Calculated properties

formula & space group & method & remark & result \\
\hline
BiRhO3 & R3m & DFT-r2SCAN & - & density 9.10 g/cm³; energy above competing phases 148 meV/atom; cohesive energy 4.18 eV/atom \\
Hf$_4$Rh$_3$B$_3$ & No. 221 & DFT-r2SCAN & - & net magnetic moment 0.0 μB per atom \\
BaZn2SnBi & P4/nmm & phonons alone in r²SCAN, at 300 K & - & mean free path of electrons at 300 K in r2SCAN 8.2 nm \\
Zr$_6$FeBi$_2$ & No. 189 & DFT-PBEsol & - & volume 21 Å³ per atom \\
PbGaSiH & P3m1 & PET-OMat-S (machine-learned potential) & doubtful: it relaxed to a cell whose proportions differ from the given one's by over 8% & formation energy 0.2 eV per atom \\
Tl$_5$S$_2$Cl & No. 140 & DFT-HSE06 & - & theoretical band gap 0.5 eV \\
NbAl & No. 141 & PET-OMAD-S (machine-learned potential) & - & bulk modulus 134 GPa \\
RhO$_2$ & No. 136 & DFT-PBEsol & - & resistivity times mean free path, ρλ (along c) 12.26 10⁻¹⁶ Ω m² \\